{"formula": "Ti4 W1", "sg": "R-3m", "xc": "HSE06", "cell volume V (hexagonal axes) [Å³]": 250.2, "number of formula units Z": 3}